Calculated properties

With r2SCAN, with polar phonons by Feynman's polaron, we obtain for Be₂GeSe₄ (I4̄, tetragonal) a large-polaron mass m_pol (electrons) of 0.465 m_0.